DFT results

Kr (krypton) (Fm-3m) | HSE06+D3 | density 2.488 g cm⁻³ | average nearest-neighbour interatomic distance 4.293 Å | unit-cell parameter a 6.071 Å | average distance from the Kr site to its 12 nearest neighbors 4.293 Å [lab value: a = 5.72 Å (fcc, 58 K); Kr (solid, Fm-3m): density 3.092 g/cm³ (0 K)]
amorphous Ti41W24Nb19Zn16 oxide | r2SCAN+rVV10 (remark: a learned potential made the glass) | density 5.008 g cm⁻³ | Young's modulus (Y) 73.661 GPa | mean cationic coordination number ⟨CN⟩ 5.189 | bond length averaged over all bonds 1.916 Å | E_form -2.705 eV/atom
Ni64Zr20Ta16 glass | r2SCAN (remark: a learned potential made the glass) | density 10.063 g cm⁻³ | E_form -0.261 eV/atom
amorphous Si71P18Li11 oxide | r2SCAN+rVV10 (remark: a learned potential made the glass) | density 2.25 g cm⁻³
PmP2O6Br (C2/m) | r2SCAN+rVV10 | density 3.71 g cm⁻³ | ΔE vs. competing phases 81 meV/atom
RhP (rhodium monophosphide) (Pnma) | r2SCAN | density 7.981 g cm⁻³ | average nearest-neighbour interatomic distance 2.325 Å | unit-cell parameter a 5.499 Å | unit-cell edge length b 3.463 Å | unit-cell parameter c 5.850 Å | average distance from the Rh site to its 10 nearest neighbors 2.610 Å
CsLi4AlAs2S (Ibam) | r2SCAN+rVV10 | density 3.35 g cm⁻³ | ΔE vs. competing phases 29 meV/atom | cohesive energy 3.25 eV/atom
BaSr8La3O12 (P4/mmm) | r2SCAN | density 5.77 g cm⁻³ | ΔE vs. competing phases 97 meV/atom | cohesive energy 5.51 eV/atom | DOS at EF 0.22 per eV per atom
BaCu2CdO4 (I-42m) | PBEsol | density 6.78 g cm⁻³ | ΔE vs. competing phases 69 meV/atom | DOS at EF 0.28 per eV per atom
Sb50S27Te23 glass | r2SCAN+rVV10 (remark: a learned potential made the glass) | density 5.266 g cm⁻³ | Young's modulus (Y) 23.458 GPa | mean coordination number 2.663 | bond length averaged over all bonds 2.736 Å | E_form -0.061 eV/atom
W76La24 glass | r2SCAN (remark: a learned potential made the glass; the alloy has partly unmixed) | density 13.2 g cm⁻³
FeVF4 (Cmmm) | r2SCAN+U | density 4.10 g cm⁻³